With r2SCAN+rVV10, we obtain for Eu(NH<sub>3</sub>)<sub>2</sub>Br<sub>2</sub> (#12) a cell volume V (Z = 2) of 363.0 Å³.
Calculations on plattnerite (PbO<sub>2</sub>) with MACE-MPA-0 (machine-learned potential) yield a unit cell volume of 89.19 Å³ and a number of formula units Z of 2.
With r²SCAN, we obtain for SrZnSn<sub>2</sub> (#11) a conventional cell volume (8 atoms) of 218.6 Å³.
Calculations on InS (#58) with r²SCAN yield a cell volume (8 atoms) of 198.9 Å³.
With r²SCAN, we obtain for Ti2PdHg (P4/nmm) a conventional cell volume (8 atoms) of 138.5 Å³.
With PET-OMat-S (machine-learned potential), we obtain for Ru2Si (Pnma) a volume of the conventional unit cell of 158.9 Å³, a number of formula units Z of 4 and a volume per atom of 13.24 Å³.
With N12, we obtain for Ga<sub>3</sub>N<sub>2</sub>P (#119) a cell volume V (12 atoms) of 165.0 Å³.
With r²SCAN, we obtain for MnPdAuZn (#119) a unit cell volume (8 atoms) of 121.6 Å³ and a volume per atom of 15.20 Å³.
With r²SCAN, we obtain for AgPdNiGa (Pmmm) a unit cell volume of 56.36 Å³ and a number of formula units Z of 1.
With PBEsol, we obtain for Zr<sub>2</sub>S (#164) a unit-cell volume (3 atoms) of 59.03 Å³.
With r²SCAN, we obtain for ZnHf2Se4 (Fd-3m) a unit cell volume (56 atoms) of 1300 Å³.
With PET-OMAD-S (machine-learned potential), we obtain for Pb2Zn2S3Se (R-3m) a cell volume V (hexagonal axes) of 500.6 Å³, a number of formula units Z of 3 and a volume per atom of 20.86 Å³.
With PBEsol, we obtain for Nb2WSi3Ge3 (C2) a unit-cell volume (Z = 2) of 265.7 Å³.
With r2SCAN0, we obtain for K2Mn(SO4)2·2H2O (P-1) a unit-cell volume (38 atoms) of 445.4 Å³.
Calculations on TiMnCo<sub>4</sub> (#216) with MACE-MPA-0 (machine-learned potential) yield a unit cell volume (24 atoms) of 295.1 Å³.
Calculations on defect chalcopyrite HgIn2Te4 (I-4) with r2SCAN0 yield a cell volume V (Z = 2) of 499.5 Å³.
With PET-OMat-S (machine-learned potential), we obtain for SrCaTi<sub>2</sub>O<sub>6</sub> (#121) a volume of the conventional unit cell (20 atoms) of 237.3 Å³ and a volume per atom of 11.86 Å³.
Calculations on Nb<sub>5</sub>S<sub>2</sub> (#139) with r2SCAN+D3(BJ) yield a unit cell volume (Z = 2) of 237.0 Å³.
Calculations on PdHfSe<sub>2</sub> (#164) with HSEsol yield a cell volume (4 atoms) of 76.32 Å³.
Calculations on SrPbGeO<sub>5</sub> (#2) with r²SCAN yield a conventional cell volume (16 atoms) of 229.8 Å³.
With PBEsol, we obtain for Ca<sub>4</sub>Co<sub>3</sub>NiO<sub>4</sub> (#69) a conventional cell volume of 675.2 Å³ and a number of formula units Z of 4.
With HSE06, we obtain for LaPd2Al3 (P6/mmm) a unit cell volume (Z = 1) of 111.5 Å³ and a volume per atom of 18.58 Å³.
Calculations on AlAg (#166) with PBEsol yield a unit cell volume (hexagonal axes, Z = 3) of 97.46 Å³.
Calculations on SrNdAl<sub>3</sub>O<sub>7</sub> (#35) with r²SCAN yield a volume of the unit cell (48 atoms) of 639.8 Å³.